{"compound": "Cr4C3N", "space_group": "Pm-3m, cubic", "method": "GGA-PBEsol", "remark": "not the ground state", "net magnetic moment [μB/formula unit]": 5.08}